Computed values

RPBE run on PdTe2 (palladium ditelluride) (space group P-3m1, trigonal), +2.4% (0001) biaxial strain finished: density of states within about 0.2 eV of the Fermi level = 0.500 states/eV per atom, mean Fermi velocity = 5.997 10⁵ m/s, energy relative to the unstrained cell = 9.181 meV/atom, mean in-plane stress, positive in tension = 2.375 GPa
r2SCAN run on niccolite (nickel arsenide), -2% (0001) biaxial strain finished: density of states within about 0.2 eV of the Fermi level = 0.472 states/eV per atom, energy relative to the unstrained cell = 9.614 meV/atom, mean in-plane stress, positive in tension = -5.492 GPa
r2SCAN run on Au3In4Sn2 (space group P-3m1, trigonal), under uniaxial strain of +2.25% in the [0001] direction, other dimensions fixed finished: density of states within about 0.2 eV of the Fermi level = 0.352 states/eV per atom, energy relative to the unstrained cell = 4.070 meV/atom, uniaxial stress, positive in tension = 2.326 GPa
PBE run on B1 niobium monocarbide, (001)-oriented surface, d_slab = 13.4 Å finished: density of states within about 0.2 eV of the Fermi level = 0.345 states/eV per atom
PBEsol run on SrIr2 (space group Fd-3m) finished: density of states within about 0.2 eV of the Fermi level = 1.006 states/eV per atom, Drude plasma energy (mean over directions) = 3.382 eV, resistivity times mean free path, ρλ (mean over directions) = 13.18 10⁻¹⁶ Ω m²
PBEsol run on Ba2N (space group R-3m) finished: density of states within about 0.2 eV of the Fermi level = 0.670 states/eV per atom, mean Fermi velocity = 2.784 10⁵ m/s, Drude plasma energy (mean over directions) = 2.232 eV, Drude plasma energy (in the basal plane) = 2.622 eV, Drude plasma energy (along c) = 1.091 eV, resistivity times mean free path, ρλ (mean over directions) = 29.36 10⁻¹⁶ Ω m²
r2SCAN run on NiCuAl2 (space group P4/mmm) finished: density of states within about 0.2 eV of the Fermi level = 0.211 states/eV per atom, mean Fermi velocity = 9.663 10⁵ m/s
r2SCAN run on VNbN2 (space group P-6m2, hexagonal) finished: density of states within about 0.2 eV of the Fermi level = 0.113 states/eV per atom
optB88-vdW run on Pd2CuIn (space group P-6m2, hexagonal) finished: density of states within about 0.2 eV of the Fermi level = 0.191 states/eV per atom, mean Fermi velocity = 5.400 10⁵ m/s
revTPSS run on LiIrGa2 (space group Fm-3m, cubic) finished: density of states within about 0.2 eV of the Fermi level = 0.367 states/eV per atom, mean Fermi velocity = 8.450 10⁵ m/s
PBE+rVV10L run on In5Sn (space group R32, rhombohedral) finished: density of states within about 0.2 eV of the Fermi level = 0.478 states/eV per atom
PBE run on B2 PdCu (space group Pm-3m), -1.2% biaxial strain in the (001) plane (remark: doubtful) finished: density of states within about 0.2 eV of the Fermi level = 0.683 states/eV per atom
vdW-DF-cx run on ZrNbMoC2 (space group R3m, rhombohedral) finished: density of states within about 0.2 eV of the Fermi level = 0.299 states/eV per atom
PBEsol run on WNbMo2 (space group Fm-3m, cubic), keeping the TaNbMo2 lattice (remark: doubtful) finished: density of states within about 0.2 eV of the Fermi level = 0.462 states/eV per atom
PBE run on Zr2Cr2WRe (space group C2/m) finished: density of states within about 0.2 eV of the Fermi level = 0.591 states/eV per atom
r2SCAN run on InAl3C3 (space group P-6m2, hexagonal), under uniaxial strain of -1% in the [0001] direction finished: density of states within about 0.2 eV of the Fermi level = 0.192 states/eV per atom
PBE run on Zr2AlC MAX phase (space group P63/mmc), (11-20) surface, 8.2 Å film finished: density of states within about 0.2 eV of the Fermi level = 0.715 states/eV per atom
optB86b-vdW run on BaAg2As2 (space group I4/mmm, tetragonal), keeping the BaPd2As2 lattice finished: density of states within about 0.2 eV of the Fermi level = 0.328 states/eV per atom
PBE run on CoFeB (space group Ima2) finished: density of states within about 0.2 eV of the Fermi level = 0.709 states/eV per atom, spin polarisation near the Fermi level = -22.27 %, largest spin moment on one atom = 1.957 μB
r2SCAN run on A15 Mo3Al, at 3 GPa finished: density of states within about 0.2 eV of the Fermi level = 0.419 states/eV per atom
LDA+SOC run on CsCl-type LuZn finished: density of states within about 0.2 eV of the Fermi level = 0.905 states/eV per atom, mean Fermi velocity = 3.683 10⁵ m/s
PBE run on Pt (space group Fm-3m), at 10 GPa finished: density of states within about 0.2 eV of the Fermi level = 1.680 states/eV per atom, mean Fermi velocity = 4.569 10⁵ m/s, Drude plasma energy (mean over directions) = 9.185 eV, resistivity times mean free path, ρλ (mean over directions) = 3.389 10⁻¹⁶ Ω m²; vs experiment: Pt (Fm-3m) at ambient pressure: plasma energy 6.6 eV (300 K, infrared Drude fit)
r2SCAN run on ZrTi2C3 (space group P-3m1, trigonal) finished: density of states within about 0.2 eV of the Fermi level = 0.132 states/eV per atom
PBE run on rock-salt ScS (space group Fm-3m), +0.75% uniaxial strain along [110] finished: density of states within about 0.2 eV of the Fermi level = 0.545 states/eV per atom, mean Fermi velocity = 7.079 10⁵ m/s, Drude plasma energy (mean over directions) = 6.490 eV, resistivity times mean free path, ρλ (mean over directions) = 8.739 10⁻¹⁶ Ω m², energy relative to the unstrained cell = 0.335 meV/atom, uniaxial stress, positive in tension = 0.846 GPa